DFT results

Within r²SCAN, ZrZn2Ge2 (Cmcm) is found to have a shear modulus of 51.9 GPa, a Young's modulus of 134 GPa, a Poisson ratio of 0.29, a density of 7.36 g/cm³, a hydrostatic bulk modulus of 108 GPa and a universal anisotropy index of 0.60.